cubic LaAlO3 in Pm-3m by r²SCAN -> strongest Raman line efficiency 0 ×10⁻⁹ per cm per sr, total Raman efficiency 0 ×10⁻⁹ per cm per sr, mean electronic permittivity 4.45; vs experiment: LaAlO3 (phase not stated): electronic permittivity = 4
RaHgBr4 in I41/amd by r2SCAN+rVV10 shifted to the HSE06 gap -> onset of direct absorption at 1 per μm 3.49 eV, theoretical onset above band gap 0.03 eV, onset of direct absorption at 10 per μm 3.83 eV, direct absorption at 589 nm 0.00 per μm, efficiency of an ideal solar cell 0.5 μm thick by direct absorption 1.3 %